First-principles data

CuCOBr (Pmn21, orthorhombic) / rVV10 / cell volume (Z = 2): 160.2 Å³
Au5Al (P4/mmm) / HSE (remark: doubtful: it relaxed to a cell whose proportions differ from the given one's by over 8%) / volume of the unit cell (6 atoms): 101.9 Å³
PuKI6 (R-3, rhombohedral) / r²SCAN+rVV10 / conventional cell volume (hexagonal axes, Z = 3): 1074 Å³ / volume per atom: 44.74 Å³
Cr3Si-type Nb3Sb / GGA-PBEsol / cell volume: 143.4 Å³ / number of formula units Z: 2
PbV2O6 (lead metavanadate) (P-3, trigonal) / r²SCAN / conventional cell volume (9 atoms): 115.7 Å³
PaCsO3 (Pm-3m, cubic) / GGA-PBE / conventional cell volume: 88.30 Å³ / number of formula units Z: 1
Re2Sc (Fd-3m, cubic) / r²SCAN / cell volume (24 atoms): 412.1 Å³ / volume per atom: 17.17 Å³
TaNbO5 (P-1) / GGA-PBEsol / cell volume: 167.8 Å³ / number of atoms in the cell: 14
Os5Y2B4 (Fmmm, orthorhombic) / r²SCAN / volume of the conventional unit cell: 609.8 Å³ / number of atoms in the cell: 44 / volume per atom: 13.86 Å³
tetragonal CsAuCl3 perovskite (I4/mmm) / RPBE / unit cell volume: 785.4 Å³ / number of formula units Z: 4 / volume per atom: 39.27 Å³
TaSiP2 (Amm2, orthorhombic) / BEEF-vdW / unit cell volume (Z = 2): 125.9 Å³ / volume per atom: 15.74 Å³
Al2PtMo (P4/mmm, tetragonal) / rSCAN / unit-cell volume (4 atoms): 58.25 Å³
AlGa7 (Fm-3m, cubic) / r²SCAN / unit cell volume: 560.6 Å³ / number of formula units Z: 4
Mo3VS8 (Pmm2) / r²SCAN+D3(BJ) / volume of the conventional unit cell (Z = 1): 211.3 Å³ / volume per atom: 17.61 Å³
U2Mo (P6/mmm) / GGA-PBE / conventional cell volume: 55.26 Å³ / number of atoms in the cell: 3
W2Ta2S7Se (P3m1, trigonal) / PBE+D3(BJ) / volume of the unit cell: 220.8 Å³ / number of atoms in the cell: 12